Computed values

1. Al₂₀Ti₂Pr in Fd3̄m, no. 227: r²SCAN praseodymium electric field gradient (V_zz) 0.00 ×10²¹ V/m², titanium electric field gradient (V_zz) -2.89 ×10²¹ V/m², EFG asymmetry (Ti) 0.00, absolute value of eQV_zz/h at the titanium nucleus 17.3 MHz, highest Ti NQR frequency 3.70 MHz
2. Pd₉V₂Mg in P4/mmm, no. 123: r²SCAN magnesium electric field gradient (V_zz) 0.28 ×10²¹ V/m², EFG asymmetry (Mg) 0.00, absolute value of eQV_zz/h at the magnesium nucleus 1.34 MHz, highest Mg NQR frequency 0.403 MHz, vanadium electric field gradient (V_zz) -1.34 ×10²¹ V/m², EFG asymmetry (V) 0.00
3. Ni₈La₃Ca in R3m, no. 160: r²SCAN calcium electric field gradient (V_zz) -0.15 ×10²¹ V/m², EFG asymmetry (Ca) 0.00, absolute value of eQV_zz/h at the calcium nucleus 0.150 MHz, highest Ca NQR frequency 0.032 MHz
4. Nb₂F₅ in Im3̄m, no. 229: r²SCAN niobium electric field gradient (V_zz) -13.6 ×10²¹ V/m², EFG asymmetry (Nb) 0.00, absolute value of eQV_zz/h at the niobium nucleus 105 MHz, highest Nb NQR frequency 17.5 MHz
5. Cu₂LaCa in P2₁/m, no. 11: r²SCAN calcium electric field gradient (V_zz) -2.98 ×10²¹ V/m², EFG asymmetry (Ca) 0.56, absolute value of eQV_zz/h at the calcium nucleus 2.94 MHz, highest Ca NQR frequency 0.609 MHz, lanthanum electric field gradient (V_zz) 5.74 ×10²¹ V/m², EFG asymmetry (La) 0.18
6. La₃LiGeS₇ in P6₃, no. 173: r²SCAN lithium electric field gradient (V_zz) 0.00 ×10²¹ V/m², lanthanum electric field gradient (V_zz) -8.68 ×10²¹ V/m², EFG asymmetry (La) 0.98, absolute value of eQV_zz/h at the lanthanum nucleus 43.3 MHz, highest La NQR frequency 8.30 MHz, germanium electric field gradient (V_zz) -2.42 ×10²¹ V/m²
7. AlBiSr₃O₆ in P2₁/c, no. 14: r²SCAN bismuth electric field gradient (V_zz) -52.0 ×10²¹ V/m², EFG asymmetry (Bi) 0.22, absolute value of eQV_zz/h at the bismuth nucleus 531 MHz, highest Bi NQR frequency 88.1 MHz, aluminum electric field gradient (V_zz) 3.01 ×10²¹ V/m², EFG asymmetry (Al) 0.14
8. alumohydrocalcite (CaAl₂(CO₃)₂(OH)₄·4H₂O): r²SCAN+rVV10 calcium electric field gradient (V_zz) 1.90 ×10²¹ V/m², EFG asymmetry (Ca) 0.38, absolute value of eQV_zz/h at the calcium nucleus 1.88 MHz, highest Ca NQR frequency 0.397 MHz
9. HfTeSe in P2₁/m, no. 11: r²SCAN+rVV10 hafnium electric field gradient (V_zz) -6.97 ×10²¹ V/m², EFG asymmetry (Hf) 0.16, absolute value of eQV_zz/h at the hafnium nucleus 568 MHz, highest Hf NQR frequency 121 MHz, tellurium electric field gradient (V_zz) 3.55 ×10²¹ V/m², EFG asymmetry (Te) 0.61
10. Ni₅MoTi₆ in Immm, no. 71: r²SCAN molybdenum electric field gradient (V_zz) -0.62 ×10²¹ V/m², EFG asymmetry (Mo) 0.20, absolute value of eQV_zz/h at the molybdenum nucleus 0.328 MHz, highest Mo NQR frequency 0.098 MHz
11. Cr₂SiO₄ (chromium(II) orthosilicate) in Fddd, no. 70: r²SCAN+U chromium electric field gradient (V_zz) -2.52 ×10²¹ V/m², EFG asymmetry (Cr) 0.98, absolute value of eQV_zz/h at the chromium nucleus 9.15 MHz, highest Cr NQR frequency 5.26 MHz, silicon electric field gradient (V_zz) 1.81 ×10²¹ V/m², EFG asymmetry (Si) 0.37
12. AlZn₂Mg₃ in Fd3̄m, no. 227: r²SCAN magnesium electric field gradient (V_zz) -0.80 ×10²¹ V/m², EFG asymmetry (Mg) 0.09, absolute value of eQV_zz/h at the magnesium nucleus 3.86 MHz, highest Mg NQR frequency 1.16 MHz, zinc electric field gradient (V_zz) 1.75 ×10²¹ V/m², EFG asymmetry (Zn) 0.00
13. In₄Mg₃Sr in P4/mmm, no. 123: r²SCAN strontium electric field gradient (V_zz) -0.66 ×10²¹ V/m², EFG asymmetry (Sr) 0.00, absolute value of eQV_zz/h at the strontium nucleus 4.84 MHz, highest Sr NQR frequency 0.807 MHz, indium electric field gradient (V_zz) 2.60 ×10²¹ V/m², EFG asymmetry (In) 0.95
14. SnAuLaS in R3̄m, no. 166: r²SCAN+rVV10 sulfur electric field gradient (V_zz) -0.34 ×10²¹ V/m², EFG asymmetry (S) 0.00, absolute value of eQV_zz/h at the sulfur nucleus 0.575 MHz, highest S NQR frequency 0.288 MHz
15. antiperovskite InNd₃C: r²SCAN indium electric field gradient (V_zz) 0.00 ×10²¹ V/m², carbon electric field gradient (V_zz) 0.00 ×10²¹ V/m²
16. IrFeTi₆ in I4/mmm, no. 139: r²SCAN iron electric field gradient (V_zz) -2.80 ×10²¹ V/m², EFG asymmetry (Fe) 0.00